Computed values

r2SCAN meta-GGA run on PtP2O7 (No. 14) finished: average on-site force constant of Pt = 726 N/m, average on-site force constant of P = 961 N/m, average on-site force constant of O = 385 N/m
r²SCAN + SOC run on defect chalcopyrite CdGa2Te4 (I-4) finished: undoped a-axis Seebeck coefficient at 900 K = -263 μV/K, undoped thermopower at 900 K with ∇T along c = -140 μV/K
r2SCAN meta-GGA run on Na2Sr6Ni (No. 225) finished: relative mass increase Δm/m0 for the first Mg uptake step = 1.9 %
r²SCAN+rVV10 run on film of fcc Pd (111) on orthorhombic Si2CN4 (100) finished: minimum distance across the interface d_min = 2.01 Å, potential step due to the interface dipole = -0.30 eV
r²SCAN+U run on BaSmFe2O5 (No. 123) finished: modulus of rigidity = 79.2 GPa, modulus of elasticity in tension = 201 GPa, Poisson's ratio (μ) = 0.27, D_calc = 6.75 g/cm^3, K = 141 GPa, universal anisotropy = 0.53
r2SCAN meta-GGA run on brookite TiO2, (010) surface plane, O termination above Ti finished: change in distance of the outermost O atoms from the slab midplane on relaxation = -0.09 Å
r2SCAN meta-GGA run on Ca4AgIn (No. 11) finished: hyperbolic bandwidth = 0.00 eV, mean interband ε″ (800–2500 nm) = 35
r²SCAN+rVV10 run on GeTa2Te4 (No. 14) finished: ⟨q_Bader⟩(Ge) = -0.24 e, ⟨q_Bader⟩(Ta) = 1.18 e, ⟨q_Bader⟩(Te) = -0.53 e
r2SCAN meta-GGA run on LaZnTl (No. 194) finished: Zn quadrupolar coupling magnitude = 18.3 MHz, Zn NQR frequency ν_NQR (highest line) = 5.49 MHz, principal EFG component Vzz at the Tl site = 8.62 ×10²¹ V/m², thallium electric field gradient (EFG) asymmetry parameter = 0.00
r2SCAN meta-GGA run on ScSiSe (No. 129), spin-orbit: if heavy finished: ρ(300 K) for 8 nm × 8 nm wire (r2SCAN, SOC-corrected where applicable) = 33.9 uOhm cm
r²SCAN shifted to the HSE06 gap run on Ag2VO2(AsO4) (No. 2) finished: RI at 589 nm (vibration direction 30° from b) = 2.14, refractive index for 589 nm light polarised at an angle of 32° to the a-axis = 2.22, refractive index (589 nm, nearly ⊥ ab plane) = 2.36
r2SCAN meta-GGA run on Pd2PtAgAu4 (No. 123) finished: N_4d(EF) of Pd in states/(eV·Pd atom) = 0.43, N_5d(EF) of Pt in states/(eV·Pt atom) = 0.56, N_4d(EF) of Ag in states/(eV·Ag atom) = 0.053, N_5d(EF) of Au in states/(eV·Au atom) = 0.12
optB88-vdW run on Ruddlesden–Popper Sr3Ti2O7, +2.25% shear strain between [100] and [001] finished: theoretical lowest direct bandgap = 2.196 eV
r2SCAN meta-GGA run on VNi (No. 51) finished: magnetic moment = 0.00 Bohr magnetons per atom
r2SCAN meta-GGA run on Hf2CoZn (No. 123) finished: K0 = 135 GPa
r2SCAN meta-GGA run on Sr3Zn2In (No. 65) finished: reflectance at a wavelength of 450 nm = 63 %, reflectance at a wavelength of 550 nm = 61 %, reflectance at a wavelength of 633 nm = 61 %, reflectance at a wavelength of 650 nm = 61 %
r2SCAN meta-GGA run on Pd7Cu2Zn2 (C2/m) finished: ⟨q_Bader⟩(Pd) = -0.20 e, ⟨q_Bader⟩(Cu) = 0.21 e, ⟨q_Bader⟩(Zn) = 0.49 e
r2SCAN meta-GGA run on BaSrMgSbAs (No. 36) (remark: signs depend on the cell's orientation) finished: second-order NLO tensor element d32 = -9.51 pm/V, second-order NLO tensor element d31 = -9.43 pm/V, second-order NLO tensor element d33 = -1.57 pm/V
DFT (PBEsol) run on AgCu3Au3In (No. 187), 3 + 3 superlattice finished: enthalpy of formation = -0.02 eV per atom
r²SCAN+rVV10 run on Na2MgZnBi2 (Ibam) finished: electron effective mass me* along the a direction = 0.24 m₀, me*[001] = 0.38 m₀, electron m* (∥ b) = 0.57 m₀
r²SCAN shifted to the HSE06 gap run on Be2V2O7 (No. 15) finished: n (λ = 589 nm, E at 3° to c) = 2.07, nb(589 nm) = 2.08, refractive index at 589 nm for light polarized almost perpendicular to the bc plane = 2.13
DD-RSH-CAM run on MgHg2S3 (Imm2), interstitial H finished: transition level ε(+/0) measured from the VBM = 1.95 eV, transition level ε(+/0) measured down from the CBM = 0.01 eV
r2SCAN meta-GGA run on SrTaF6 (No. 166) finished: average atomic basin volume of strontium from Bader analysis = 17.9 Å3, average atomic basin volume of tantalum from Bader analysis = 11.4 Å3, average atomic basin volume of fluorine from Bader analysis = 17.6 Å3
r²SCAN+rVV10 run on Sr4GeAs4 (No. 137) finished: electron DOS mass mde = 0.73 m₀, effective density of states in the conduction band at 300 K = 1.6e+19 cm⁻³, energy offset of the second conduction band from the first = 0.43 eV, hole effective mass = 0.86 m₀, m*_DOS,h = 1.8 m₀, effective valence band density of states (300 K) = 5.9e+19 cm⁻³
r²SCAN + SOC run on HfP2 (No. 62) (remark: The undoped crystal's own electrons and holes change the coefficient by 10 μV/K or more up to 10²¹ per cm³ at 300 K, up to 10²¹ at 600 K and up to 10²¹ at 900 K, and the second set's often at heavier doping and lower temperature too. Those values, of which some even have their sign reversed, hang on the overlap, and on giving electrons and holes the same relaxation time. r2SCAN can close a real gap. HSE06 gives these bands no gap) finished: intrinsic Seebeck coefficient at 300 K = 0 μV/K, intrinsic Seebeck coefficient at 600 K = -3 μV/K, intrinsic Seebeck coefficient at 900 K = -9 μV/K
r2SCAN meta-GGA run on MgFeRuP2 (No. 119) (remark: The state that began with all its spins parallel has lost its moments, and lies 21 meV per spin above this order in r2SCAN, which is far less than parallel spins do in the model. So its spins don't follow the model, and none of these values can be relied on) finished: average spin moment per Fe atom including induced moments = 0.92 Bohr magnetons
r²SCAN+U+rVV10 run on Rb3CaMn2Cl9 (No. 164) finished: splitting between the top valence band and the next same-spin band = 0.00 eV
r2SCAN meta-GGA run on Ti2Rh9Zn (No. 123) finished: DOS at the Fermi level = 0.96 per eV per atom
r2SCAN meta-GGA run on Co2MnS4 (No. 91) finished: net magnetization = 0.10 T, spin polarisation P(EF) = 94 %
r2SCAN meta-GGA run on Nb2Ga3 (P4/m) finished: Re εr at 633 nm wavelength = 1.9, ε2 at 633 nm = 21
r2SCAN meta-GGA run on Sr2Ga2Sn3 (Cmcm) finished: resistivity–mean free path product along the worst axis = 29.7 ×10⁻¹⁶ Ω m²
r2SCAN meta-GGA run on Li3Sr2NbN4 (No. 58), (001) surface plane, 2 Li (out of Li2SrN2) termination above SrN2 (out of Li2SrN2) and Li2Sr2Nb2N4, from the bulk band edges finished: surface electron affinity = 0.42 eV